| crystal | symmetry | case | functional | remark | result |
|---|---|---|---|---|---|
| orthorhombic GaCo2 | Pnma | - | r2SCAN | - | average volume per atom 11.9 A^3/atom |
| P6/mmm SrAg5(10-10) on R-3m CuRhO2(01-12) | - | - | r2SCAN+rVV10 | - | d_min (film–substrate) 2.29 Å; interface dipole potential step ΔV -1.73 eV |
| orthorhombic CoFeB | Fmmm | - | r2SCAN | - | minimum swap energy ΔE_swap over pairs of unlike atoms -0.13 eV |
| trigonal MnKRbCl6 | P312 | - | r2SCAN+U+rVV10 | - | avg. Bader charge (Rb) 0.89 e; avg. Bader charge (K) 0.86 e; avg. Bader charge (Mn) 1.69 e; avg. Bader charge (Cl) -0.57 e |
| triclinic NiGa3N20O56 | P1 | - | r2SCAN+rVV10 | the magnetic order is undecided | largest atom-resolved magnetic moment 1.89 μ_B; saturation magnetization 0.04 T; energy by which FM order is favored over the best competing order 0.0 meV per magnetic atom |
| orthorhombic HgAg2SiS4 | Pmn2_1 | -1.5% biaxial strain parallel to (001) | r2SCAN | - | strong-absorption edge at α = 10 × 10⁴ cm⁻¹ 2.469 eV; spectral reflectance at 589 nm 24.73 %; real refractive index (589 nm) 2.954; absorption index k at 589 nm 0.255; real refractive index (193 nm) 2.144; absorption index k at 193 nm 1.558 |
| monoclinic BiRhSb | P2_1/c | - | r2SCAN | - | nearest-neighbour Rh–Sb distance 2.67 Å; nearest-neighbour Rh–Bi distance 2.70 Å |
| orthorhombic Ti2PbCaO6 | Pmn2_1 | - | r2SCANh | - | theoretical E_g^dir 2.95 eV; theoretical band gap with SOC 2.82 eV; volumetric mass density 6.23 g/cm3; energy relative to the most stable decomposition products 36 meV per atom |
| tetragonal Pd4MnTiHf6 | I4mm | strained +4.5% in shear between [110] and [001] | r2SCAN | not the ground state; doubtful | DOS near E_F (about ±0.4 eV) 0.688 states/eV per atom; spin polarization near the Fermi level 5.02 %; max. atomic spin moment m_s 3.643 μ_B |
| TiC (100) [Fm-3m] on a CdS (110) [F-43m] substrate | - | - | r2SCAN+rVV10 with HSE06 band edges | this method failed a lab check: a barrier's change between two metals on one substrate | Φ_Bn 0.849 eV; Φ_Bp 1.26 eV |
| indium nitride (InN) | - | zirconium on the indium site | HSE06 | further charges may be stable | (+/0) level relative to the valence band maximum 0.67 eV; (+/0) level's depth below the conduction band minimum 0.00 eV |
| Y4Mg7Si6 | C2/m | - | r2SCAN | - | number of 4d electrons per yttrium atom in filled states 2.3; centroid of the occupied Y 4d PDOS (E_F = 0) -2.51 eV; number of 3p electrons per silicon atom in filled states 3.9; centroid of the occupied Si 3p PDOS (E_F = 0) -2.63 eV |
| orthorhombic GaZn2Pt3(2 0 1) slab | Pmmm | - | r2SCAN+rVV10 | - | E_surf 1.59 J/m^2 |
| orthorhombic FeCa2O4 | Cmce | - | HSE06 | - | maximum magnitude of the atomic-sphere moment μ(Fe) 3.47 μ_B |
| trigonal VCrKCl6 | P-31c | - | r2SCAN+U+rVV10 | - | zz component of the Cl electric-field-gradient tensor in its principal axis system -9.89 ×10²¹ V/m²; (V_xx − V_yy)/V_zz at the Cl site 0.96; size of the Cl NMR quadrupolar coupling C_Q 19.5 MHz; highest NQR transition frequency for Cl 11.2 MHz |
| InAl6N7 | R3m | +0.5% uniaxial strain along [0001] | PBEsol | - | minimum optical phonon frequency ω_min at the Γ point (imaginary modes negative) 66.10 cm^-1; mean high-frequency relative permittivity 5.130; static refractive index n(0) averaged over directions 2.265 |
| trigonal Ga2Zr4CN | P-3m1 | - | r2SCAN | - | D(E_F) 0.33 per eV per atom |
| monoclinic Ag2BaGeSeS3 | Cm | - | HSE06 + SOC | - | undoped Seebeck coefficient along the best-conducting direction at 900 K -321 uV/K; zero-doping Seebeck coefficient at 900 K in the second most conductive principal direction -346 uV/K; intrinsic S at T = 900 K along the principal axis with the smallest σ -404 uV/K |
| monoclinic TlK2Rb3Cl6 | C2/m | - | r2SCAN+rVV10 | - | nearest-neighbour K–Cl distance 3.14 Å; nearest-neighbour Tl–Cl distance 3.19 Å; nearest-neighbour Rb–Cl distance 3.23 Å |
| Zr0.9Hf0.1O2 | P21/c | random alloy | HSE06 | - | theoretical band gap with SOC 5.23 eV; theoretical E_g^dir 5.28 eV; theoretical band-gap bowing 0.31 eV |
| R-3m PdCoO2(0001) on Fm-3m K2Te(111) | - | - | r2SCAN+rVV10 | - | d_min (film–substrate) 2.65 Å; interface dipole potential step ΔV 3.28 eV |
| cubic RhRuScSb | F-43m | - | r2SCAN | - | avg. Bader charge (Sc) 1.54 e; avg. Bader charge (Ru) -0.81 e; avg. Bader charge (Rh) -0.85 e; avg. Bader charge (Sb) 0.12 e |
| orthorhombic pentafluorophenylsilver (AgC6F5) | Cmcm | (1 1 0)-oriented surface, top layer F, then F, C, CF and C, from the bulk band edges | r2SCAN+rVV10 | - | surface ionization potential 6.58 eV |
| orthorhombic Mo2HoKO8 | Pbcn | - | r2SCAN | - | G-modulus 18.5 GPa; E 47.5 GPa; Poisson's ratio ν 0.28; volumetric mass density 4.72 g/cm3; hydrostatic bulk modulus 32.0 GPa; universal anisotropy factor A_U 1.4 |